Fe$_{2}$CuBe$_{2}$Al in P4/mmm, double counting: fixed, bands: r2scan, kelvin: 600 by r2SCAN+DMFT at 600 K with a fixed double counting -> spectral weight on magnetic ions normalised to the total at the poorer edge of the DMFT energy gap, assigned 0 if there is no gap or a broad band sets it 0.00 %